First-principles data

DFT (r2SCAN) run on ZnMnAlS₄ in #74 finished: theoretical insulating-spin bandgap = 1.41 eV
DFT (r2SCAN) run on K₄PtO₄ in #87 finished: theoretical insulating-spin bandgap = 3.33 eV
r²SCAN+rVV10 run on PaHSeCl in #160 finished: theoretical insulating-spin bandgap = 2.65 eV
DFT (r2SCAN) run on Cs4KZn3F12 in Im-3m finished: theoretical insulating-spin bandgap = 6.25 eV
r²SCAN+U run on Li₂FeRh₃O₈ in #166 finished: theoretical insulating-spin bandgap = 2.27 eV
DFT (r2SCAN) run on Ba3In2OsO9 in Immm finished: theoretical insulating-spin bandgap = 1.55 eV
r²SCAN+U run on strontium nickelate in #221 finished: theoretical insulating-spin bandgap = 2.03 eV